Computed values

Zr3Ru2Pt (space group P4/mmm, no. 123), +3% (001) biaxial strain; LAK; electronic DOS in a window of about ±0.2 eV centered on the Fermi energy 0.798 states/eV per atom
yttrium disilicide (space group Cmcm, no. 63); LDA; electronic DOS in a window of about ±0.2 eV centered on the Fermi energy 0.483 states/eV per atom